DFT results

cubic Cs2ReBr6 (Fm-3m, no. 225) by r²SCAN+rVV10 → electric field gradient (EFG) Vzz at cesium nuclei 0.039 ×10²¹ V/m², EFG asymmetry (Cs) 0.00, size of the Cs NMR quadrupolar coupling CQ 0.0033 MHz, highest ν_NQR(Cs) 0.0007 MHz, electric field gradient (EFG) Vzz at bromine nuclei 32.1 ×10²¹ V/m², EFG asymmetry (Br) 0.01
SrMgAu2Si2 (P-3m1), on the lattice of SrMgCu2Si2 by HSE06 → frequency of the lowest Γ-point optical mode (negative values denote imaginary frequencies) 73.32 cm^-1
tetragonal Na2Fe2OSe2 (I4/mmm, no. 139), T = 300 K by r2SCAN → cubic force at classical thermal amplitudes (% of harmonic) 22, percentage share of four-phonon interactions in the scattering of heat-conducting phonons 15, percent of lattice heat conduction due to interband phonon tunneling 5
YVO4(100) (zircon structure) with a Bi(0001) overlayer by r²SCAN+rVV10 → interfacial distance 2.48 Å
YB (Cmcm) by MACE-MPA-0 (machine-learned potential) → cell volume per atom 18.6 A^3/atom
tetragonal Rb5PdPoO2 (P4/mmm, no. 123) by HSE06 → calculated bandgap energy 1.74 eV
monoclinic ScHf2Ti3N6 (C2/m, no. 12) by r2SCAN → average partial charge on scandium by Bader partitioning 1.75 e, average partial charge on hafnium by Bader partitioning 2.14 e, average partial charge on titanium by Bader partitioning 1.81 e, average partial charge on nitrogen by Bader partitioning -1.91 e
monoclinic LaInBi3 (P21/m, no. 11) by r²SCAN+rVV10 → density of states at the Fermi energy 0.32 per eV per atom
orthorhombic Ba2CaPd3O6 (Fmmm, no. 69), calcium monovacancy, in the growth regime where the defect forms most readily by r²SCAN with HSE06 band edges (remark: further charges may be stable) → energy of formation for net charge -2 with the electron chemical potential at the VBM 3.39 eV
MgIrSn (Pnma) by r2SCAN → shortest Ir–Sn distance 2.62 Å, shortest Mg–Ir distance 2.74 Å
tetragonal C8H9CuF8N4Sb (P4/nmm, no. 129) by r²SCAN+rVV10 → size of the Sb NMR quadrupolar coupling CQ 27.9 MHz, highest ν_NQR(Sb) 8.38 MHz, electric field gradient (EFG) Vzz at carbon nuclei 3.24 ×10²¹ V/m², EFG asymmetry (C) 0.95, electric field gradient (EFG) Vzz at nitrogen nuclei -6.65 ×10²¹ V/m², EFG asymmetry (N) 0.45
tetragonal NbMoRh6 (P4/mmm, no. 123) by r2SCAN → unscreened Drude plasma frequency ħω_p 5.47 eV, ħω of the lowest plasmon 9.66 eV, total solar absorptance of an opaque surface 31 %, visible light transmittance of a 10 nm film 6 %, spectral width of the hyperbolic regime 0.00 eV, average interband ε₂ between 800 and 2500 nm 57
monoclinic Si2GeC (Cm, no. 8) by r2SCAN → mean bond length between the C site and its 8 nearest neighbours 2.499 Å
orthorhombic Sc6MnGa5 (Immm, no. 71) by r2SCAN → volume magnetization μ0M 0.12 T, degree of spin polarisation at the Fermi energy -26 %
ZrPdGe (Pnma), holes by HSE06 + spin-orbit coupling → thermoelectric power at 300 K and a carrier density of 1e+18 cm⁻³ -16 μV K⁻¹, thermoelectric power at 300 K and a carrier density of 1e+19 cm⁻³ -14 μV K⁻¹, thermoelectric power at 300 K and a carrier density of 1e+20 cm⁻³ 4 μV K⁻¹, thermoelectric power at 300 K and a carrier density of 1e+21 cm⁻³ 40 μV K⁻¹
tetragonal WFeAl (I4mm, no. 107) by r2SCAN → ε″ (interband, 3 eV) 25, ε″ (interband, 5 eV) 12
GaVO4 (Cmcm) by r²SCAN+U+rVV10 → enthalpy of formation -2.25 eV atom⁻¹
W2Ge (P-1) by r2SCAN → magnetic moment per atom 0.00 Bohr magnetons per atom
tetragonal SrCu6As4 (I4/mmm, no. 139) by r2SCAN → calculated density 6.96 g/cm^3, energy relative to the most stable decomposition products 19 meV/atom, E_coh 3.60 eV atom⁻¹, Fermi-level density of states 0.31 per eV per atom
hexagonal GaBr2I (P63/mmc, no. 194) by HSE06 (remark: doubtful: it relaxed to a cell whose proportions differ from the given one's by over 8%) → calculated Eg^dir 2.388 eV, reciprocal of the direction-averaged inverse hole effective mass 1.172 m_0
tetragonal SrIr2SnSb (P4/nmm, no. 129), arsenic dopant on a tin site, 25% As-doped by optB88-vdW → electronic density of states near the Fermi level (within about 0.4 eV) 0.577 states/eV per atom
tetragonal BaRh2InGa (P4/nmm, no. 129) by r2SCAN → ε″ (interband, 0.5 eV) 73, ε″ (interband, 0.75 eV) 45, ε″ (interband, 1 eV) 41, ε″ (interband, 1.25 eV) 33, ε″ (interband, 1.5 eV) 25, ε″ (interband, 2 eV) 17
InGa5ScSb7 (R3m) by PET-MAD-S 1.6 (machine-learned potential) → frequency of the lowest Γ-point optical mode (negative values denote imaginary frequencies) 11.84 cm^-1
triclinic AgSb2F12 (silver(II) hexafluoroantimonate) (P-1, no. 2), +1.6% biaxial strain parallel to (001), zero out-of-plane strain by r²SCAN+D3(BJ) → mean nearest-neighbour distance 1.913 Å, d_min(Ag–first shell) 2.114 Å, maximum first-shell bond length around silver 2.147 Å
MgCdZn2Se4 (I-4m2) by MACE-MPA-0 (machine-learned potential) (remark: without LO-TO splitting) → ω_max(Γ) 182 cm^-1
Ge2TeS2 (Cc) by r²SCAN+rVV10 → r2SCAN-BTE phonon thermal conductivity at 300 K, maximised over all directions 0.80 W/mK
arsenopyrite-type rhodium diantimonide, T = 300 K by r2SCAN → median mean free path of heat carriers 89 nm, median speed of heat-carrying phonons 2.3 km s⁻¹, median relaxation time of heat-carrying phonons 34 ps
tetragonal MgZrZn (I4mm, no. 107) by r2SCAN → Zr magnetic moment 0.29 Bohr magnetons
monoclinic LiSH·H2O (C2/m, no. 12) by HSE06 → calculated bandgap energy 5.50 eV
hexagonal Ca3As2P (P-62m, no. 189) by r²SCAN + spin-orbit coupling (remark: The undoped crystal's own electrons and holes change the coefficient by 10 μV/K or more up to 10¹⁹ per cm³ at 300 K, up to 10²⁰ at 600 K and up to 10²⁰ at 900 K, and the second set's often at heavier doping and lower temperature too. Those values, of which some even have their sign reversed, hang on the gap, and on giving electrons and holes the same relaxation time. r2SCAN usually makes a gap too narrow. HSE06 gives these bands a gap of 0.37 eV) → undoped thermopower S at 300 K with relaxation time inversely proportional to the DOS -76 μV K⁻¹, undoped thermopower S at 600 K with relaxation time inversely proportional to the DOS -73 μV K⁻¹, undoped thermopower S at 900 K with relaxation time inversely proportional to the DOS -86 μV K⁻¹
W2O2Te3Se4Cl8 (Cc) by r²SCAN+U+rVV10 shifted to the HSE06 gap → calculated offset of the absorption onset above the band gap 0.34 eV, direct-transition absorption onset at α = 10 × 10⁴ cm⁻¹ 2.36 eV, α_dir(589 nm) 2.8 per μm, ideal PCE at 0.5 μm absorber thickness (direct transitions only) 22.8 %
tetragonal Ba2GeSb4S10 (P42/mbc, no. 135), germanium-on-antimony antisite defect, 8h site at (0.13, 0.41, 0) by HSE06 → trap level Et − Ev (1-/1+) 0.63 eV, trap depth Ec − Et (1-/1+) 1.22 eV